YScHfSe5 [Fddd] by r²SCAN+rVV10 → magnetic moment 0.0 μ_B/atom
Ca4GeSb [C2/c, No. 15] by DFT (r2SCAN) → magnetic moment 0.0 μ_B/atom
Th5Fe19P12 [C2/m, No. 12] by DFT (r2SCAN) → magnetic moment 0.0 μ_B/atom
Rh2ZrSn [I4/mmm, No. 139] by DFT (r2SCAN) → magnetic moment 0.0 μ_B/atom
BaAl2O(BO3)2 [R32, No. 155] by rev-vdW-DF2 → magnetic moment 0.0 μ_B/atom
Np4Ru7Ge6 [Im-3m, No. 229] by DFT (r2SCAN) → magnetic moment 0.6 μ_B/atom
Ti2RuFe2IrZnGa [I212121, No. 24] by DFT (r2SCAN) → magnetic moment 0.3 μ_B/atom
Mn5In [Cmmm] by DFT (LDA) → magnetic moment 0.5 μ_B/atom